Computed values

r2SCAN predicts that NaSrLaZn3O6 [P1] has a cell volume per atom of 14.6 Å³ per atom.
r2SCAN predicts that Cu2HgSiTe2S2 [C2] has an electric field gradient Vzz at Cu of -2.24 ×10²¹ V/m², a η of the EFG at Cu of 0.53, an absolute value of eQV_zz/h at the copper nucleus of 11.9 MHz, a Cu NQR frequency ν_NQR (highest line) of 6.24 MHz, an electric field gradient Vzz at Si of -0.53 ×10²¹ V/m² and a η of the EFG at Si of 0.29.
r2SCAN gives Gd2Te4O11 [C2/c] a valence-band hole effective mass at an angle of 6° to the reciprocal axis c* of 1.1 m_e, a hole effective mass along b of 4.0 m_e and an effective hole mass along a direction 6° from the a axis of 5.7 m_e.
HSE06 gives the calcium molybdenum nitride CaMoN2 [P63/mmc] a calculated band gap of 0.47 eV.